DFT-r2SCAN run on LaNi3B2 in P6/mmm finished: density = 7.94 g/cm³, cohesive energy = 5.36 eV/atom, states at Fermi level = 0.794 per eV per atom